Task: estimate the r2SCAN+rVV10 result for SnBSe3 (P1).
Answer: elastic constant C45 0.3 GPa, elastic constant C46 3.0 GPa and elastic constant C56 -0.9 GPa

Q: What does r²SCAN give for LaPdZnAl2 (Imm2)?
A: The elastic constant C11 is 142 GPa, the elastic constant C12 is 36.7 GPa, the elastic constant C13 is 75.7 GPa, the elastic constant C22 is 145 GPa, the elastic constant C23 is 76.2 GPa and the elastic constant C33 is 121 GPa.

Task: estimate the r2SCAN+rVV10 result for MnP2S6 (C2).
Answer: elastic constant C11 93.6 GPa, elastic constant C12 23.2 GPa, elastic constant C13 2.9 GPa, elastic constant C22 93.6 GPa, elastic constant C23 3.7 GPa and elastic constant C33 34.0 GPa

Task: estimate the r²SCAN result for Ca4Zn3Ga (R-3m).
Answer: elastic constant C11 79.6 GPa, elastic constant C12 21.8 GPa, elastic constant C13 13.4 GPa, elastic constant C33 86.6 GPa, elastic constant C44 22.7 GPa and elastic constant C14 -10.8 GPa